Computed values

## AgZn2InS4 [I-4]
DFT (r2SCAN) results
calculated lowest direct bandgap: 1.43 eV

## Ga4Sb3As [I-42m]
GW (G0W0@r²SCAN) results
calculated lowest direct bandgap: 0.84 eV
QP renormalization factor Z_VBM: 0.76
renormalisation factor Z at the conduction-band minimum: 0.76
calculated band gap including spin-orbit coupling: 0.65 eV
calculated lowest direct bandgap including spin-orbit interaction: 0.65 eV
experimental value: GaAs0.25Sb0.75 (alloy, F-43m): band gap 0.68 eV (polycrystal, 300 K, optical)

## Rb2Al2Sb2O7 [P-3m1]
hybrid DFT (HSE06) results
calculated lowest direct bandgap: 4.82 eV
calculated band gap including spin-orbit coupling: 4.64 eV
calculated lowest direct bandgap including spin-orbit interaction: 4.81 eV

## BaMgBr4 [I41/a]
hybrid DFT (HSE06) results
calculated lowest direct bandgap: 5.52 eV
calculated band gap including spin-orbit coupling: 5.44 eV

## hexagonal cesium nickel trifluoride
hybrid DFT (HSE06) results
calculated lowest direct bandgap: 6.18 eV

## C7H5BrO2 [P21/c]
hybrid DFT (HSE06) results
calculated lowest direct bandgap: 3.26 eV
calculated band gap including spin-orbit coupling: 3.19 eV

## NaMnVSe3 [P21/m]
DFT (r2SCAN) results
calculated lowest direct bandgap: 0.27 eV

## TbMo2SbO9 [C2/c]
hybrid DFT (HSE06) results
remark: 4f levels left out
calculated lowest direct bandgap: 4.28 eV
calculated band gap including spin-orbit coupling: 4.22 eV
calculated lowest direct bandgap including spin-orbit interaction: 4.27 eV